{"formula": "amorphous Si69Al20Zr11 oxynitride with 31% N", "xc": "r²SCAN+rVV10", "remark": "a learned potential made the glass", "Cahill-Pohl minimum thermal conductivity at 300 K [W m-1 K-1]": 1.3, "high-T Cahill-Watson-Pohl minimum thermal conductivity [W m-1 K-1]": 1.6, "P-wave velocity V_P [km/s]": 7.23, "transverse speed of sound [km/s]": 4.13}
{"formula": "amorphous Al66Nb27Hf7 oxide", "xc": "r²SCAN+rVV10", "remark": "a learned potential made the glass", "Cahill-Pohl minimum thermal conductivity at 300 K [W m-1 K-1]": 1.2, "high-T Cahill-Watson-Pohl minimum thermal conductivity [W m-1 K-1]": 1.4, "P-wave velocity V_P [km/s]": 6.30, "transverse speed of sound [km/s]": 3.40}
{"formula": "non-crystalline SiO0.839N0.774", "xc": "r²SCAN+rVV10", "remark": "a learned potential made the glass", "Cahill-Pohl minimum thermal conductivity at 300 K [W m-1 K-1]": 1.4, "high-T Cahill-Watson-Pohl minimum thermal conductivity [W m-1 K-1]": 1.9, "P-wave velocity V_P [km/s]": 8.34, "transverse speed of sound [km/s]": 4.83}
{"formula": "non-crystalline 81.3HfO2–9.9Ta2O5–8.8GeO2 (mol%)", "xc": "r²SCAN+rVV10", "remark": "a learned potential made the glass", "Cahill-Pohl minimum thermal conductivity at 300 K [W m-1 K-1]": 0.88, "high-T Cahill-Watson-Pohl minimum thermal conductivity [W m-1 K-1]": 0.96, "P-wave velocity V_P [km/s]": 4.59, "transverse speed of sound [km/s]": 2.41}
{"formula": "non-crystalline 10HfO2–90TeO2 (mol%)", "xc": "r²SCAN+rVV10", "remark": "a learned potential made the glass", "Cahill-Pohl minimum thermal conductivity at 300 K [W m-1 K-1]": 0.59, "high-T Cahill-Watson-Pohl minimum thermal conductivity [W m-1 K-1]": 0.62, "P-wave velocity V_P [km/s]": 3.27, "transverse speed of sound [km/s]": 1.83}
{"formula": "non-crystalline Ge26As17Sb13Se44", "xc": "r²SCAN+rVV10", "remark": "a learned potential made the glass; its conductivities tend to be high", "Cahill-Pohl minimum thermal conductivity at 300 K [W m-1 K-1]": 0.32, "high-T Cahill-Watson-Pohl minimum thermal conductivity [W m-1 K-1]": 0.32, "P-wave velocity V_P [km/s]": 2.56, "transverse speed of sound [km/s]": 1.42}
{"formula": "non-crystalline 75SiO2–18.8P2O5–6.3Al2O3 (mol%)", "xc": "r²SCAN+rVV10", "remark": "a learned potential made the glass", "Cahill-Pohl minimum thermal conductivity at 300 K [W m-1 K-1]": 0.98, "high-T Cahill-Watson-Pohl minimum thermal conductivity [W m-1 K-1]": 1.1, "P-wave velocity V_P [km/s]": 5.38, "transverse speed of sound [km/s]": 3.20}
{"formula": "non-crystalline As49Se51", "xc": "r²SCAN+rVV10", "remark": "a learned potential made the glass; its conductivities tend to be high", "Cahill-Pohl minimum thermal conductivity at 300 K [W m-1 K-1]": 0.28, "high-T Cahill-Watson-Pohl minimum thermal conductivity [W m-1 K-1]": 0.28, "P-wave velocity V_P [km/s]": 2.30, "transverse speed of sound [km/s]": 1.20}
{"formula": "non-crystalline Hf0.87Si0.13O1.195N0.537", "xc": "r²SCAN+rVV10", "remark": "a learned potential made the glass", "Cahill-Pohl minimum thermal conductivity at 300 K [W m-1 K-1]": 0.96, "high-T Cahill-Watson-Pohl minimum thermal conductivity [W m-1 K-1]": 1.1, "P-wave velocity V_P [km/s]": 4.99, "transverse speed of sound [km/s]": 2.63}
{"formula": "non-crystalline 46.8Ta2O5–33.3Y2O3–19.8SiO2 (mol%)", "xc": "r²SCAN+rVV10", "remark": "a learned potential made the glass", "Cahill-Pohl minimum thermal conductivity at 300 K [W m-1 K-1]": 0.86, "high-T Cahill-Watson-Pohl minimum thermal conductivity [W m-1 K-1]": 0.95, "P-wave velocity V_P [km/s]": 4.70, "transverse speed of sound [km/s]": 2.47}
{"formula": "non-crystalline Si0.55Al0.45O0.925N0.567", "xc": "r²SCAN+rVV10", "remark": "a learned potential made the glass", "Cahill-Pohl minimum thermal conductivity at 300 K [W m-1 K-1]": 1.4, "high-T Cahill-Watson-Pohl minimum thermal conductivity [W m-1 K-1]": 1.9, "P-wave velocity V_P [km/s]": 8.03, "transverse speed of sound [km/s]": 4.66}
{"formula": "non-crystalline Sb30Si15Se55", "xc": "r²SCAN+rVV10", "remark": "a learned potential made the glass; its conductivities tend to be high", "Cahill-Pohl minimum thermal conductivity at 300 K [W m-1 K-1]": 0.27, "high-T Cahill-Watson-Pohl minimum thermal conductivity [W m-1 K-1]": 0.27, "P-wave velocity V_P [km/s]": 2.33, "transverse speed of sound [km/s]": 1.27}
{"formula": "non-crystalline Ge5S50Te45", "xc": "r²SCAN+rVV10", "remark": "a learned potential made the glass; its conductivities tend to be high", "Cahill-Pohl minimum thermal conductivity at 300 K [W m-1 K-1]": 0.27, "high-T Cahill-Watson-Pohl minimum thermal conductivity [W m-1 K-1]": 0.28, "P-wave velocity V_P [km/s]": 2.33, "transverse speed of sound [km/s]": 1.26}
{"formula": "non-crystalline Ge17Se68Te15", "xc": "r²SCAN+rVV10", "remark": "a learned potential made the glass; its conductivities tend to be high", "Cahill-Pohl minimum thermal conductivity at 300 K [W m-1 K-1]": 0.24, "high-T Cahill-Watson-Pohl minimum thermal conductivity [W m-1 K-1]": 0.24, "P-wave velocity V_P [km/s]": 2.09, "transverse speed of sound [km/s]": 1.12}
{"formula": "non-crystalline Sb40P9Se51", "xc": "r²SCAN+rVV10", "remark": "a learned potential made the glass; its conductivities tend to be high", "Cahill-Pohl minimum thermal conductivity at 300 K [W m-1 K-1]": 0.28, "high-T Cahill-Watson-Pohl minimum thermal conductivity [W m-1 K-1]": 0.28, "P-wave velocity V_P [km/s]": 2.33, "transverse speed of sound [km/s]": 1.25}
{"formula": "non-crystalline As46Se54", "xc": "r²SCAN+rVV10", "remark": "a learned potential made the glass; its conductivities tend to be high", "Cahill-Pohl minimum thermal conductivity at 300 K [W m-1 K-1]": 0.27, "high-T Cahill-Watson-Pohl minimum thermal conductivity [W m-1 K-1]": 0.28, "P-wave velocity V_P [km/s]": 2.28, "transverse speed of sound [km/s]": 1.20}